Simulation summary

Calculations on Br6CdInPu in P-31c with r2SCAN+U yield a cell volume (18 atoms) of 659.7 Å³.
Calculations on InKTe2 in I4/mcm with DFT (r2SCAN) yield a unit-cell volume (16 atoms) of 563.2 Å³.